| formula | symmetry | functional | width of the photon-energy range with hyperbolic dispersion [eV] | interband ε2 averaged over 800–2500 nm |
|---|---|---|---|---|
| Ni₃Zn₅ | I4/mmm | DFT (r2SCAN) | 0.00 | 51 |
| Y₂AsSe | I4₁/amd | DFT (r2SCAN) | 0.00 | 4.2 |
| Sc₆Ag₅Au | Cmmm | DFT (r2SCAN) | 0.00 | 16 |
| Ba₂Mg₃In₄Ga | P4̄m2 | DFT (r2SCAN) | 0.00 | 26 |
| Ba₂Ag₇Zn | P4̄m2 | DFT (r2SCAN) | 0.00 | 36 |
| CaLa₈Co₂ | C2/m | DFT (r2SCAN) | 0.00 | 45 |
| La₂Se₅ | Cmcm | r2SCAN+rVV10 | 2.13 | 3.9 |
| MgIn₁₅Bi₄ | P4/mmm | r2SCAN+rVV10 | 0.00 | 79 |